When Ta2ZnAl in Amm2, no. 38 ((001) biaxial strain, ε = +1%) is calculated with r2SCAN meta-GGA, the longest distance from Ta to its first shell of neighbours is 3.040 Å and the strain normal to the (001) plane is -0.805 %.